Computed values

Hg$_3$Se$_2$Te (space group Imm2) was studied in PET-MAD-S 1.6 (machine-learned potential), where its lowest optical phonon at the zone centre (negative if imaginary) equals 21.26 cm⁻¹.
Ta$_4$CoP (space group P4/mcc) was studied in r²SCAN, where its phonon-limited resistivity at 300 K equals 110.0 μΩ cm.